Simulation summary

When PdGeS2Se [C2/m] is calculated with HSE06, the calculated widest gap near the Fermi level is 2.053 eV and the calculated gap between filled and empty levels is 2.053 eV.